Simulation summary

Crystal; Space group; System; Method; Remark; Result
triclinic Au(SeO3)Cl; P-1, triclinic; antisite chlorine on the oxygen sublattice, 2i position, fractional coordinates 0.34, 0.65, 0.05; hybrid DFT (HSE06); further charges may be stable; "ε(+/0) − Ev 2.01 eV; Ec − ε(+/0) 0.75 eV"
triclinic AgZn3InS5; P1, triclinic; aluminum-for-zinc substitution, Wyck. 1a, frac. coords. 0.5 0.94 0.79; DD-RSH-CAM; further charges may be stable; "ε(+/0) − Ev 2.99 eV; Ec − ε(+/0) 0.03 eV"
monoclinic silver zinc phosphate (AgZnPO4); P2_1, monoclinic; fluorine-for-oxygen substitution, Wyck. 2a, frac. coords. 0.33 0.47 0.16; r2SCAN with HSE06 band edges; -; "ε(+/-) − Ev 3.15 eV; Ec − ε(+/-) 0.74 eV"
tetragonal ordered Mg0.5Hg0.25Cd0.25S; I-42m, tetragonal; antisite magnesium on the cadmium sublattice; hybrid DFT (HSE06); -; "ε(2+/0) − Ev 0.16 eV; Ec − ε(2+/0) 2.42 eV"
tetragonal BaSr2AlO4F; I4/mcm, tetragonal; aluminum monovacancy; r2SCAN with HSE06 band edges; -; "ε(3+/2+) − Ev 0.41 eV; Ec − ε(3+/2+) 5.71 eV; ε(2+/+) − Ev 1.05 eV; Ec − ε(2+/+) 5.07 eV; ε(+/0) − Ev 1.37 eV; Ec − ε(+/0) 4.75 eV"
rhombohedral RbDyS2; R-3m, rhombohedral; fluorine-for-sulfur substitution; r2SCAN+rVV10 with HSE06 band edges; 4f levels left out; "ε(+/0) − Ev 3.13 eV; Ec − ε(+/0) 0.06 eV"
monoclinic Tm4O4(BO3)Cl; P2_1/c, monoclinic; antisite oxygen on the chlorine sublattice; r2SCAN with HSE06 band edges; 4f levels left out; "ε(2+/+) − Ev 0.52 eV; Ec − ε(2+/+) 6.02 eV; ε(+/0) − Ev 1.74 eV; Ec − ε(+/0) 4.79 eV; ε(0/-) − Ev 1.76 eV; Ec − ε(0/-) 4.77 eV"
Y3Ga5O12 garnet; -; gallium interstitial; r2SCAN with HSE06 band edges; -; "ε(+/0) − Ev 5.32 eV; Ec − ε(+/0) 0.03 eV"
orthorhombic Al4SnO7; Pmn2_1, orthorhombic; oxygen interstitial; r2SCAN with HSE06 band edges; -; "ε(0/2-) − Ev 2.27 eV; Ec − ε(0/2-) 2.40 eV"
tetragonal ordered Mg0.5Zn0.5Se; P-4m2, tetragonal; antisite zinc on the selenium sublattice; r2SCAN+rVV10 with HSE06 band edges; further charges may be stable; "ε(4+/2+) − Ev 0.17 eV; Ec − ε(4+/2+) 2.77 eV; ε(2+/+) − Ev 1.43 eV; Ec − ε(2+/+) 1.51 eV; ε(+/0) − Ev 1.77 eV; Ec − ε(+/0) 1.17 eV"
Ca4GeN4; P21/c; Ge on N's site, site 4e at 0.4 0.52 0.61; hybrid DFT (HSE06); further charges may be stable; "ε(3+/2+) − Ev 0.06 eV; Ec − ε(3+/2+) 2.40 eV; ε(2+/+) − Ev 0.57 eV; Ec − ε(2+/+) 1.88 eV; ε(+/0) − Ev 1.17 eV; Ec − ε(+/0) 1.29 eV"
monoclinic LiTlHPO3; C2, monoclinic; sulfur-for-oxygen substitution, multiplicity 4, Wyckoff letter c, fractional position 0.15, 0.56, 0.59; hybrid DFT (HSE06); -; "ε(+/0) − Ev 0.87 eV; Ec − ε(+/0) 4.27 eV"
monoclinic ordered ZnSiSb0.5As1.5; C2, monoclinic; phosphorus-for-silicon substitution; r2SCAN with HSE06 band edges; -; "ε(+/0) − Ev 0.98 eV; Ec − ε(+/0) 0.40 eV; ε(0/-) − Ev 1.28 eV; Ec − ε(0/-) 0.10 eV"
rhombohedral BaTiO3; R3m; interstitial H; hybrid DFT (HSE06); further charges may be stable; "ε(+/0) − Ev 3.44 eV; Ec − ε(+/0) 0.76 eV"
orthorhombic NaCdAs; Pnma, orthorhombic; interstitial hydrogen atom; hybrid DFT (HSE06); -; "ε(+/0) − Ev 0.23 eV; Ec − ε(+/0) 0.00 eV"
wurtzite aluminum nitride; P6_3mc, hexagonal; pair made of an aluminum monovacancy and a zirconium-for-aluminum substitution; DFT (r2SCAN); -; "ε(2+/+) − Ev -0.45 eV; ε(+/0) − Ev 0.52 eV; ε(0/-) − Ev 1.45 eV; ε(-/2-) − Ev 1.93 eV"
monoclinic Cu2HgSnSe3S; Cm, monoclinic; aluminum-for-tin substitution; hybrid DFT (HSE06); -; "ε(0/-) − Ev 0.07 eV; Ec − ε(0/-) 0.34 eV"
trigonal PbAs2O6; P-31m, trigonal; carbon-for-oxygen substitution; hybrid DFT (HSE06); further charges may be stable; "ε(2+/0) − Ev 1.85 eV; Ec − ε(2+/0) 2.01 eV; ε(0/2-) − Ev 2.75 eV; Ec − ε(0/2-) 1.11 eV"
pyrochlore lanthanum hafnate; Fd-3m, cubic; zirconium-for-lanthanum substitution; r2SCAN with HSE06 band edges; -; "ε(+/0) − Ev 4.86 eV; Ec − ε(+/0) 1.13 eV; ε(2-/3-) − Ev 5.36 eV; Ec − ε(2-/3-) 0.62 eV"
trigonal Ba2(BO3)Br; P-3m1, trigonal; selenium-for-bromine substitution; hybrid DFT (HSE06); further charges may be stable; "ε(0/-) − Ev 1.11 eV; Ec − ε(0/-) 3.77 eV"
hexagonal monosodium phosphoramidate (NaPO3NH3); P6_3, hexagonal; carbon-for-oxygen substitution; hybrid DFT (HSE06); -; "ε(+/0) − Ev 2.29 eV; Ec − ε(+/0) 4.78 eV; ε(0/-) − Ev 5.57 eV; Ec − ε(0/-) 1.49 eV; ε(-/2-) − Ev 5.61 eV; Ec − ε(-/2-) 1.45 eV"
rhombohedral La2MgNiO6; R-3, rhombohedral; lanthanum monovacancy; hybrid DFT (HSE06); further charges may be stable; "ε(2-/3-) − Ev 0.95 eV; Ec − ε(2-/3-) 1.73 eV"
tetragonal Al2SiTe; I-42d, tetragonal; antisite silicon on the tellurium sublattice; r2SCAN+rVV10 with HSE06 band edges; -; "ε(0/-) − Ev 0.10 eV; Ec − ε(0/-) 1.48 eV; ε(-/2-) − Ev 0.45 eV; Ec − ε(-/2-) 1.13 eV"
SrCaSe2; P4/nmm; Ca vacancy; hybrid DFT (HSE06); further charges may be stable; "ε(2+/0) − Ev 0.60 eV; Ec − ε(2+/0) 2.40 eV; ε(0/2-) − Ev 0.68 eV; Ec − ε(0/2-) 2.32 eV"
monoclinic ordered Sc0.25Ga0.75N; Cm, monoclinic; antisite nitrogen on the gallium sublattice, Wyck. 2a, frac. coords. 0.5 0 0.49; r2SCAN with HSE06 band edges; further charges may be stable; "ε(2+/+) − Ev 1.33 eV; Ec − ε(2+/+) 2.06 eV; ε(+/0) − Ev 1.49 eV; Ec − ε(+/0) 1.90 eV; ε(0/-) − Ev 2.40 eV; Ec − ε(0/-) 0.99 eV"
BiInS3; P21/m; interstitial H; DD-RSH-CAM; -; "ε(+/-) − Ev 1.79 eV; Ec − ε(+/-) 0.29 eV"
bixbyite indium oxide; -; pair made of a magnesium-for-indium substitution and a magnesium-for-indium substitution; DFT (r2SCAN); -; ε(0/2-) − Ev 0.86 eV
ordered Hf0.5Zr0.5O2; Pc, monoclinic; pair made of an oxygen monovacancy and an yttrium-for-hafnium substitution, long-range-ordered alloy; hybrid DFT (HSE06); -; "ε(+/0) − Ev 3.88 eV; Ec − ε(+/0) 1.71 eV; ε(0/-) − Ev 4.31 eV; Ec − ε(0/-) 1.27 eV; ε(-/3-) − Ev 5.29 eV; Ec − ε(-/3-) 0.29 eV"
O-Ga glass (40 at.% Ga, balance O); -; interstitial magnesium atom, average over sites; hybrid DFT (HSE06); "this method failed its lab check; a learned potential made the glass; only 2 of 6 sites gave a value"; "ε(2+/+) − Ev 3.85 eV; Ec − ε(2+/+) -0.05 eV; ε(+/0) − Ev 3.31 eV; Ec − ε(+/0) 0.48 eV"
monoclinic Na2Cu2ZrS4; C2/m, monoclinic; antisite zirconium on the copper sublattice; r2SCAN with HSE06 band edges; further charges may be stable; "ε(3+/2+) − Ev 0.62 eV; Ec − ε(3+/2+) 0.11 eV; ε(2+/+) − Ev 0.68 eV; Ec − ε(2+/+) 0.05 eV; ε(+/0) − Ev 0.72 eV; Ec − ε(+/0) 0.01 eV"
BaGaSnH; P3m1; Si on Ga's site; r2SCAN with HSE06 band edges; -; "ε(+/0) − Ev 0.82 eV; Ec − ε(+/0) 0.00 eV"
monoclinic HfO2; P21/c; interstitial H next to interstitial N; PBE0; "H_i–N_i(-2) can rearrange into a lower defect; the host may rearrange around H_i–N_i(-2); H_i–N_i can rearrange into a lower defect"; ε(0/2-) − Ev 3.71 eV